{"formula": "Ir2Ge5", "sg": "C2/c", "xc": "r²SCAN, harmonic, at constant volume", "harmonic heat capacity C_V at 298 K (r2SCAN) [J/(mol K)]": 165.9}
{"formula": "Ti₂MoMn", "sg": "P4/mmm, No. 123", "xc": "r²SCAN", "E_above_hull [meV atom⁻¹]": 28, "cohesive energy per atom [eV atom⁻¹]": 4.65, "DOS at E_F [per eV per atom]": 1.24, "Sommerfeld parameter γ from the bare DOS at E_F [mJ/(mol K²)]": 11.64, "ρ_calc [g/cc]": 6.53}
{"formula": "orthorhombic MnFeP", "sg": "Pnma, No. 62", "xc": "r²SCAN", "Cv (T = 50 K) [J/(mol K)]": 7.5, "Cv (T = 100 K) [J/(mol K)]": 29.1, "Cv (T = 200 K) [J/(mol K)]": 54.9, "Cv (T = 298 K) [J/(mol K)]": 64.5, "Cv (T = 600 K) [J/(mol K)]": 72.0, "Cv (T = 1000 K) [J/(mol K)]": 73.8}
{"formula": "Rb₂YTe₃O₁₂", "sg": "R3̄m, No. 166", "xc": "r²SCAN", "E_above_hull [meV atom⁻¹]": 47, "cohesive energy per atom [eV atom⁻¹]": 4.19, "DOS at E_F [per eV per atom]": 0.33, "Sommerfeld parameter γ from the bare DOS at E_F [mJ/(mol K²)]": 14.0, "ρ_calc [g/cc]": 4.82, "SOC-corrected formation energy [eV atom⁻¹]": -1.593}
{"formula": "sodium yttrium orthosilicate (NaYSiO4)", "sg": "Pnma, No. 62", "xc": "r²SCAN", "Cv (T = 50 K) [J/(mol K)]": 15.4, "Cv (T = 100 K) [J/(mol K)]": 51.8, "Cv (T = 200 K) [J/(mol K)]": 99.4, "Cv (T = 298 K) [J/(mol K)]": 126.0, "Cv (T = 600 K) [J/(mol K)]": 157.5, "Cv (T = 1000 K) [J/(mol K)]": 168.0}
{"formula": "Rh₃In₂Sn₂", "sg": "R3̄m, No. 166", "xc": "r²SCAN", "E_above_hull [meV atom⁻¹]": 13, "cohesive energy per atom [eV atom⁻¹]": 4.42, "DOS at E_F [per eV per atom]": 0.25, "Sommerfeld parameter γ from the bare DOS at E_F [mJ/(mol K²)]": 4.13, "ρ_calc [g/cc]": 9.99, "SOC-corrected formation energy [eV atom⁻¹]": -0.471}
{"formula": "NbZn", "sg": "P2₁/m, No. 11", "case": "lattice parameters set to MoZn values", "xc": "PBEsol+DMFT", "Sommerfeld coefficient γ [mJ/(mol K²)]": 2.954}
{"formula": "TaO2I", "sg": "Cmcm", "xc": "r²SCAN+rVV10", "entropy of lattice vibrations at 50 K [J/(mol K)]": 12.8, "entropy of lattice vibrations at 100 K [J/(mol K)]": 37.2, "entropy of lattice vibrations at 200 K [J/(mol K)]": 78.0, "entropy of lattice vibrations at 298 K [J/(mol K)]": 108.4, "entropy of lattice vibrations at 600 K [J/(mol K)]": 170.0, "entropy of lattice vibrations at 1000 K [J/(mol K)]": 219.2}
{"formula": "NiPt9Zn2", "sg": "P4/mmm", "xc": "r²SCAN", "E_above_hull [meV atom⁻¹]": 2, "cohesive energy per atom [eV atom⁻¹]": 5.17, "DOS at E_F [per eV per atom]": 0.87, "Sommerfeld parameter γ from the bare DOS at E_F [mJ/(mol K²)]": 24.7, "ρ_calc [g/cc]": 18.43, "SOC-corrected formation energy [eV atom⁻¹]": -0.258}
{"formula": "TaPd3Au", "sg": "C2/m", "xc": "r²SCAN", "E_above_hull [meV atom⁻¹]": 80, "cohesive energy per atom [eV atom⁻¹]": 5.05, "DOS at E_F [per eV per atom]": 0.40, "Sommerfeld parameter γ from the bare DOS at E_F [mJ/(mol K²)]": 4.75, "ρ_calc [g/cc]": 14.45, "SOC-corrected formation energy [eV atom⁻¹]": -0.323}
{"formula": "Ca₄Bi₃", "sg": "I4̄3d, No. 220", "xc": "r²SCAN+rVV10", "E_above_hull [meV atom⁻¹]": 0.0, "cohesive energy per atom [eV atom⁻¹]": 3.39, "DOS at E_F [per eV per atom]": 0.71, "Sommerfeld parameter γ from the bare DOS at E_F [mJ/(mol K²)]": 11.76, "ρ_calc [g/cc]": 5.92, "SOC-corrected formation energy [eV atom⁻¹]": -1.046}
{"formula": "TiV₂Co₆Sn₃", "sg": "Immm, No. 71", "xc": "PBEsol+DMFT", "Sommerfeld coefficient γ [mJ/(mol K²)]": 127.1}